Calculated properties

La$_2$CuTiS$_5$ [Cmc2$_1$]
functional: r2SCAN
spontaneous polarisation: 21.5 μC/cm²
switching energy barrier ΔE (upper limit): 83.8 meV per atom
upper bound on the polar well depth: 83.8 meV per atom
ideal polarisation reversal field (upper limit): 58.5 MV/cm
total-energy difference E(nonpolar reference) − E(polar): 83.8 meV per atom